| Crystal | Symmetry | Method | Result |
|---|---|---|---|
| ScTaCo4Sn2 intermetallic | No. 123 | r²SCAN | unit-cell volume (Z = 1) 117.1 Å³; volume per atom 14.64 Å³ |
| Ag2BiAsSnS6 | P312 | LDA | unit-cell volume 226.4 Å³; number of formula units Z 1 |